Computed values

When tetragonal strontium palladium arsenide (SrPd₂As₂) in I4/mmm, No. 139 is calculated with PBE, the density of states within about 0.2 eV of the Fermi level is 0.394 states/eV per atom.